Calculated properties

Compound	Symmetry	Case	Functional	Magnetic moment [μB/atom]
CuCoInO$_{4}$	P2$_{1}$/c, #14	-	r2SCAN+U	0.00
Ti$_{2}$PtGa	P4/mmm, #123	-	DFT (r2SCAN)	0.00
Sb2Se2S	Pnma	-	r2SCAN+rVV10	0.00
Ca4RuO6	R-3c	-0.8% uniaxial strain along [0001]	hybrid DFT (HSE06)	0.18